DFT results

We ran HSE06 on Rh3Ba2O9 (No. 197) and found that its calculated gap of one spin is 3.69 eV.
We ran r2SCAN on the (3 3 1) surface of CoMnTi2 (No. 225) and found that its work function is 3.90 eV.
We ran r2SCAN on Au3La4Ge (No. 25) (remark: metallic, and in good metals electrons carry most of the heat) and found that its bulk over shear modulus is 3.62, its longitudinal sound speed is 3.19 km/s, its transverse sound speed is 1.43 km/s, its mean sound speed is 1.61 km/s, its Debye temperature is 159 K and its minimum lattice thermal conductivity is 0.37 W/(m K).
We ran r2SCAN+U on FeCoF6 (No. 2) and found that its field gradient Vzz (Co) is 23.3 ×10²¹ V/m², its field gradient's asymmetry (Co) is 0.08, its quadrupole coupling size (Co) is 236 MHz, its highest NQR line (Co) is 50.6 MHz, its field gradient Vzz (Fe) is -1.68 ×10²¹ V/m² and its field gradient's asymmetry (Fe) is 0.26.